Simulation summary

- Mg2Cd4TeSSe4 (C2/m, #12): mBEEF unit cell volume 546.7 Å³, number of formula units Z 2
- BaDy2CoO5 (Immm): r²SCAN+U unit cell volume 248.2 Å³, number of atoms in the cell 18
- Sc2PdAu3 intermetallic (P4mm, #99): hybrid DFT (HSE06) unit cell volume 108.0 Å³, number of atoms in the cell 6
- yttrium gallium antimonide Y6GaSb2 (P-62m, #189): r²SCAN+rVV10 unit cell volume 248.9 Å³, number of atoms in the cell 9, volume per atom 27.66 Å³
- MnNi2 intermetallic (Pnma, #62): DFT-PBEsol unit cell volume 129.5 Å³, number of atoms in the cell 12
- V5CN4 (I4/m, #87): PET-OMat-S (machine-learned potential) unit cell volume 176.5 Å³, number of formula units Z 2
- lanthanum nickel aluminum germanide La3NiAl3Ge2 (P-62m, #189): DFT (r2SCAN) unit cell volume 200.3 Å³, number of formula units Z 1, volume per atom 22.26 Å³
- Gd3Pt4 intermetallic (R-3, #148): DFT (r2SCAN) unit cell volume (hexagonal axes) 881.6 Å³, number of formula units Z 6
- thallium magnesium bromide Tl6MgBr8 (Fm-3m, #225): r²SCAN+rVV10 unit cell volume 2225 Å³, number of atoms in the cell 60
- Ca5Ga2As6 (Pbam): DFT (r2SCAN) unit cell volume 621.1 Å³, number of formula units Z 2
- BaCo2(AsO4)2 (R-3, #148): DFT (r2SCAN) unit cell volume (hexagonal axes) 509.3 Å³, number of formula units Z 3
- silver copper iodide Ag3CuI4 (P-43m, #215): r²SCAN+rVV10 unit cell volume (Z = 1) 259.5 Å³, volume per atom 32.44 Å³
- Hg4TeSe3 (P-43m, #215): DFT-PBEsol unit cell volume 243.0 Å³, number of formula units Z 1, volume per atom 30.38 Å³
- Cs2LiPS4 (C2/c, #15): DFT (r2SCAN) unit cell volume (Z = 4) 994.6 Å³
- PtTa2S4Se2 (C2/m, #12): rev-vdW-DF2 unit cell volume 363.8 Å³, number of atoms in the cell 18
- W2NbMo intermetallic (P-1, #2): SevenNet-l3i5 (machine-learned potential) unit cell volume (Z = 2) 132.0 Å³, volume per atom 16.50 Å³
- Heusler Rh2MnSn: DFT-PBEsol unit cell volume 239.0 Å³, number of atoms in the cell 16
- Ag2Sn2SiGeSe8 (C2): HSE12 unit cell volume 833.8 Å³, number of formula units Z 2, volume per atom 29.78 Å³
- Li4Ca3Si2N6 (C2/m, #12): DFT (r2SCAN) unit cell volume 333.0 Å³, number of formula units Z 2
- Au4InPd7 intermetallic (P-43m, #215): DFT-PBEsol unit cell volume (Z = 1) 226.7 Å³
- yttrium copper selenide Y2CuSe (Cmcm, #63): DFT-PBEsol unit cell volume (16 atoms) 355.2 Å³, volume per atom 22.20 Å³
- scandium palladium silicide ScPd2Si (Pnma, #62): DFT (r2SCAN) unit cell volume (16 atoms) 256.5 Å³
- TaV3Mo4 intermetallic (Pmmm, #47): DFT (r2SCAN) unit cell volume 119.4 Å³, number of atoms in the cell 8
- copper mercury iodide Cu2HgI4 (I-42m, #121): r²SCAN+rVV10 unit cell volume 902.7 Å³, number of formula units Z 4
- Tl2U2TiSe6 (C2/m): r²SCAN+rVV10 unit cell volume (Z = 2) 647.7 Å³
- In6WO12 (R-3): hybrid DFT (HSE06) unit cell volume (hexagonal axes) 699.4 Å³, number of formula units Z 3
- YLuPSbO8 (I-4m2): DFT (r2SCAN) unit cell volume (Z = 2) 314.6 Å³
- calcium tin oxide CaSnO3 (R-3, #148): SevenNet-0 (machine-learned potential) unit cell volume (hexagonal axes) 415.7 Å³, number of atoms in the cell 30, volume per atom 13.86 Å³
- Ba4AuZn3 intermetallic (Pmm2, #25): DFT (r2SCAN) unit cell volume (Z = 1) 277.4 Å³
- Er2Rh3Zn (P-3m1): DFT (r2SCAN) unit cell volume 205.4 Å³, number of formula units Z 2
- mercury gallium tin arsenide HgGa2SnAs4 (I-42m, #121): PET-MAD-S 1.6 (machine-learned potential) unit cell volume 409.3 Å³, number of formula units Z 2
- thallium uranium plutonium telluride Tl3U3PuTe8 (R-3m, #166): r²SCAN+rVV10 unit cell volume (hexagonal axes, 45 atoms) 1673 Å³, volume per atom 37.18 Å³